potassium scandium tin sulfide K2Sc2SnS6 (C2/m) | r²SCAN+rVV10 | rms displacement along one axis at 0 K (K): 0.063 Å | rms displacement along one axis at 0 K (Sc): 0.049 Å | rms displacement along one axis at 0 K (Sn): 0.038 Å | rms displacement along one axis at 0 K (S): 0.052 Å
silver copper fluoride Ag2CuF6 (P21/c) | DFT-r2SCAN | rms displacement along one axis at 0 K (Ag): 0.041 Å | rms displacement along one axis at 0 K (Cu): 0.042 Å | rms displacement along one axis at 0 K (F): 0.069 Å
NaBa3SbO6 (R-3c) | DFT-r2SCAN | rms displacement along one axis at 0 K (Na): 0.062 Å | rms displacement along one axis at 0 K (Ba): 0.036 Å | rms displacement along one axis at 0 K (Sb): 0.030 Å | rms displacement along one axis at 0 K (O): 0.060 Å
potassium lead iodide KPb2I5 (I4/mcm) | r²SCAN+rVV10 | rms displacement along one axis at 0 K (K): 0.078 Å | rms displacement along one axis at 0 K (Pb): 0.047 Å | rms displacement along one axis at 0 K (I): 0.049 Å
Ho-Cu-In compound HoCuIn (P-62m) | DFT-r2SCAN | rms displacement along one axis at 0 K (Ho): 0.035 Å | rms displacement along one axis at 0 K (Cu): 0.047 Å | rms displacement along one axis at 0 K (In): 0.038 Å
defect chalcopyrite CdGa2Se4 (I-4) | r²SCAN+rVV10 | rms displacement along one axis at 0 K (Cd): 0.045 Å | rms displacement along one axis at 0 K (Ga): 0.045 Å | rms displacement along one axis at 0 K (Se): 0.044 Å
Al(OH)3 (P212121) | DFT-r2SCAN | rms displacement along one axis at 0 K (Al): 0.043 Å | rms displacement along one axis at 0 K (O): 0.054 Å | rms displacement along one axis at 0 K (H): 0.124 Å
cubic YOF (F-43m) | DFT-r2SCAN | rms displacement along one axis at 0 K (Y): 0.034 Å | rms displacement along one axis at 0 K (O): 0.055 Å | rms displacement along one axis at 0 K (F): 0.055 Å
Sr5V3O12Cl (P63/m) | DFT-r2SCAN | rms displacement along one axis at 0 K (Sr): 0.043 Å | rms displacement along one axis at 0 K (V): 0.040 Å | rms displacement along one axis at 0 K (O): 0.066 Å | rms displacement along one axis at 0 K (Cl): 0.062 Å
zircon-type YPO4 | DFT-r2SCAN | rms displacement along one axis at 0 K (Y): 0.034 Å | rms displacement along one axis at 0 K (P): 0.038 Å | rms displacement along one axis at 0 K (O): 0.055 Å
AgB3O5 (Pna21) | DFT-r2SCAN | rms displacement along one axis at 0 K (Ag): 0.044 Å | rms displacement along one axis at 0 K (B): 0.050 Å | rms displacement along one axis at 0 K (O): 0.052 Å
Ca2CdP2 (Cmc21) | DFT-r2SCAN | rms displacement along one axis at 0 K (Ca): 0.054 Å | rms displacement along one axis at 0 K (Cd): 0.041 Å | rms displacement along one axis at 0 K (P): 0.053 Å
MgZn3S4 (I-42m) | DFT-r2SCAN | rms displacement along one axis at 0 K (Mg): 0.058 Å | rms displacement along one axis at 0 K (Zn): 0.048 Å | rms displacement along one axis at 0 K (S): 0.050 Å
Li5CrBr8 (Cmmm) | r²SCAN+U | rms displacement along one axis at 0 K (Li): 0.110 Å | rms displacement along one axis at 0 K (Cr): 0.045 Å | rms displacement along one axis at 0 K (Br): 0.050 Å
BaBPO5 (P3221) | DFT-r2SCAN | rms displacement along one axis at 0 K (Ba): 0.037 Å | rms displacement along one axis at 0 K (B): 0.051 Å | rms displacement along one axis at 0 K (P): 0.041 Å | rms displacement along one axis at 0 K (O): 0.059 Å
magnesium phosphide MgP2 (P43212) | DFT-r2SCAN | rms displacement along one axis at 0 K (Mg): 0.060 Å | rms displacement along one axis at 0 K (P): 0.053 Å
Cr3Ga (Pm-3n) | DFT-r2SCAN | rms displacement along one axis at 0 K (Cr): 0.044 Å | rms displacement along one axis at 0 K (Ga): 0.040 Å
CaTiTeO6 (P-31c) | DFT-r2SCAN | rms displacement along one axis at 0 K (Ca): 0.049 Å | rms displacement along one axis at 0 K (Ti): 0.042 Å | rms displacement along one axis at 0 K (Te): 0.030 Å | rms displacement along one axis at 0 K (O): 0.055 Å
cobalt iron fluoride CoFeF4 (P21/c) | r²SCAN+U | rms displacement along one axis at 0 K (Co): 0.041 Å | rms displacement along one axis at 0 K (Fe): 0.043 Å | rms displacement along one axis at 0 K (F): 0.064 Å
scandium titanium nitride Sc4TiN5 (I4/mmm) | DFT-r2SCAN | rms displacement along one axis at 0 K (Sc): 0.037 Å | rms displacement along one axis at 0 K (Ti): 0.042 Å | rms displacement along one axis at 0 K (N): 0.051 Å
calcium lanthanum telluride CaLa2Te4 (I-42d) | r²SCAN+rVV10 | rms displacement along one axis at 0 K (Ca): 0.061 Å | rms displacement along one axis at 0 K (La): 0.038 Å | rms displacement along one axis at 0 K (Te): 0.040 Å
InVO(PO4) (P-1) | r²SCAN+U | rms displacement along one axis at 0 K (In): 0.036 Å | rms displacement along one axis at 0 K (V): 0.037 Å | rms displacement along one axis at 0 K (P): 0.038 Å | rms displacement along one axis at 0 K (O): 0.055 Å
thallium chromium oxide Tl2CrO4 (C2/m) | DFT-r2SCAN | rms displacement along one axis at 0 K (Tl): 0.048 Å | rms displacement along one axis at 0 K (Cr): 0.048 Å | rms displacement along one axis at 0 K (O): 0.077 Å
Zr2CN (P4/mmm) | DFT-r2SCAN | rms displacement along one axis at 0 K (Zr): 0.032 Å | rms displacement along one axis at 0 K (C): 0.052 Å | rms displacement along one axis at 0 K (N): 0.052 Å
Ba-Sr-Sn compound Ba3SrSn2 (Ibam) | DFT-r2SCAN | rms displacement along one axis at 0 K (Ba): 0.049 Å | rms displacement along one axis at 0 K (Sr): 0.048 Å | rms displacement along one axis at 0 K (Sn): 0.046 Å
barium copper oxide Ba4Cu2O7 (P21/c) | DFT-r2SCAN | rms displacement along one axis at 0 K (Ba): 0.036 Å | rms displacement along one axis at 0 K (Cu): 0.038 Å | rms displacement along one axis at 0 K (O): 0.061 Å
Cs2SeCl6 (Fm-3m) | r²SCAN+rVV10 | rms displacement along one axis at 0 K (Cs): 0.050 Å | rms displacement along one axis at 0 K (Se): 0.045 Å | rms displacement along one axis at 0 K (Cl): 0.064 Å
yttrium zinc titanium oxide Y2ZnTiO6 (R3) | DFT-r2SCAN | rms displacement along one axis at 0 K (Y): 0.037 Å | rms displacement along one axis at 0 K (Zn): 0.042 Å | rms displacement along one axis at 0 K (Ti): 0.038 Å | rms displacement along one axis at 0 K (O): 0.056 Å
TiRhAs (F-43m) | DFT-r2SCAN | rms displacement along one axis at 0 K (Ti): 0.040 Å | rms displacement along one axis at 0 K (Rh): 0.033 Å | rms displacement along one axis at 0 K (As): 0.037 Å
barium tungsten oxide Ba2WO5 (Pnma) | DFT-r2SCAN | rms displacement along one axis at 0 K (Ba): 0.038 Å | rms displacement along one axis at 0 K (W): 0.029 Å | rms displacement along one axis at 0 K (O): 0.062 Å
SrMn2(P2O7)2 (P-1) | r²SCAN+U | rms displacement along one axis at 0 K (Sr): 0.045 Å | rms displacement along one axis at 0 K (Mn): 0.039 Å | rms displacement along one axis at 0 K (P): 0.040 Å | rms displacement along one axis at 0 K (O): 0.059 Å
Ti2Ge3Si (C2221) | DFT-r2SCAN | rms displacement along one axis at 0 K (Ti): 0.040 Å | rms displacement along one axis at 0 K (Ge): 0.040 Å | rms displacement along one axis at 0 K (Si): 0.051 Å